First-principles data

Crystal & Space group & Theory & Result \\
\hline
antifluorite Na2Se & Fm-3m & DFT-PBEsol & unit cell volume (Z = 4) 313.6 Å³ \\
BiSbSe4 & P-1 & rev-vdW-DF2 & unit cell volume 344.8 Å³; number of formula units Z 2; volume per atom 28.73 Å³ \\